Simulation summary

According to CHGNet 0.3.0 (machine-learned potential), orthorhombic Sr2Bi2O7 (space group Imma) has a minimum optical phonon frequency ω_min at the Γ point (imaginary modes negative) of -89.88 cm-1.
At the r2SCAN level, Ni (space group P63/mmc) shows a density of 9.24 g/cm3. Measurements on Ni (fcc, Fm-3m) find a density of 8.9 g/cm³ (298 K).
According to r2SCAN, hexagonal Mn2Ge (space group P-62m) has an imaginary part of the dielectric constant due to interband transitions at 3 eV of 12 and an imaginary part of the dielectric constant due to interband transitions at 5 eV of 9.2.
According to DSH+SOC, orthorhombic PbLaAgSeTe2 (space group Cmcm) has a theoretical electronic band gap of 1.26 eV.